We ran PBEsol on PbZn6Te7 [R3m] (cell parameters taken from CdZn6Te7) and found that its calculated band gap is 0.63 eV.
We ran HSE12s on the (110) face of TiIrCoSi [F-43m] (8.3 Å thick) (remark: not the ground state; doubtful) and found that its calculated band gap is 0.00 eV.